When CrNi3S4 [P-43m] is calculated with PET-OMat-S (machine-learned potential), the cell volume per atom is 17.5 Å3/atom.
When an interstitial nitrogen atom in L10 CoPt is calculated with r²SCAN, the N–host binding energy for a single guest atom is -1.72 eV, the volume change on inserting one N atom is 6.9 Å3 and the M$_{tot}$(host cell + one N atom) − M$_{tot}$(host cell) is 0.09 μ_B.
When C2 N3 S3 [P2$_{1}$/c, #14] is calculated with HSE, the magnitude of the largest N magnetic moment within atomic spheres is 0.31 μ_B.
We ran G₀W₀@r2SCAN on C3 F2 O3 Os1 [P3$_{1}$, #144] (start: r²SCAN) and found that its G0W0-corrected r2SCAN minimum direct band gap is 7.13 eV and its difference between the direct and fundamental band gaps (G0W0 from r2SCAN) is 0.00 eV.
When Be4 Po1 Te3 [I$\bar{4}$2m, #121] is calculated with HSE06+D3, the E$_{form}$ is -0.36 eV per atom.
We ran r2SCAN+U on Ca1 Fe2 H1 O9 P2 [Pbam, #55] and found that its elastic constant C$_{11}$ is 159 GPa, its elastic constant C$_{12}$ is 75.6 GPa, its elastic constant C$_{13}$ is 53.1 GPa, its elastic constant C$_{22}$ is 209 GPa, its elastic constant C$_{23}$ is 78.1 GPa and its elastic constant C$_{33}$ is 214 GPa.
We ran r²SCAN on the La-Y-Pt-In compound LaYPt$_{4}$In$_{2}$ [P$\bar{6}$m2, #187] and found that its unscreened free-electron (Drude) plasma energy is 4.51 eV, its smallest principal Drude plasma energy ħω_p is 3.62 eV, its lowest plasmon energy ħω_pl is 12.11 eV, its plasmonic FOM (−Re ε/Im ε) at 633 nm is 0.37, its solar absorptance of an opaque sample is 39 % and its T$_{lum}$ (film thickness 10 nm) is 38 %.
We ran r²SCAN on Ti3Se4 [P63/m] and found that its percentage lattice strain Δa/a at 1% volume dilatation is 0.37 and its percentage change in lattice constant c for a volume change of 1% is 0.25.
We ran r²SCAN on Gd$_{5}$YN$_{6}$ (gadolinium yttrium nitride) [C2/m, #12] and found that its resistivity × MFP, worst axis is 296 ×10⁻¹⁶ Ω m² and its spin polarization of the current is 100 %.
When R-3c RhF3(0001) on Pnma SnSe(100) is calculated with r2SCAN+rVV10, the work of separation (WoS) is 2.81 J m-2, the minimum atom–atom distance between film and substrate is 2.07 angstrom and the dipole potential step across the interface is 2.39 eV.
When the (01-11) surface of FeAl2F9 [P-3m1] (ending in half a plane of F over FeAl2F6, from the bulk band edges) is calculated with r2SCAN+U, the surface ionization potential is 11.32 eV.
We ran r2SCAN+rVV10 on Na$_{3}$LaY$_{2}$Se$_{6}$ (sodium lanthanum yttrium selenide) [C2/m, #12] and found that its main component V$_{zz}$ of the EFG tensor at La is 3.73 ×10²¹ V/m², its η$_{Q}$(La) is 0.12, its magnitude of C$_{Q}$(La) is 18.6 MHz, its frequency of the uppermost La NQR line is 3.97 MHz, its main component V$_{zz}$ of the EFG tensor at Y is 0.67 ×10²¹ V/m² and its η$_{Q}$(Y) is 0.22.
When P63mc ZnS(0001)B [4H polytype] on F-43m AlP(111)A is calculated with r2SCAN+rVV10, the work of separation (WoS) is 2.49 J m-2, the minimum atom–atom distance between film and substrate is 2.28 angstrom and the dipole potential step across the interface is 0.614 eV.
When the W-Mn-Al compound WMn$_{4}$Al [F$\bar{4}$3m, #216] is calculated with GGA-PBEsol (remark: doubtful), the magnetic moment is 0.20 μ_B/atom.
When Zr2ZnN [Cmcm] is calculated with PET-OMAD-S (machine-learned potential), the cell volume per atom is 15.2 Å3/atom.
We ran PET-OMAD-S (machine-learned potential) on Ag2 S2 Se2 Si1 Zn1 [Fmm2, #42] (remark: without LO-TO splitting) and found that its maximum zone-center phonon frequency (no LO-TO splitting) is 460 cm^-1.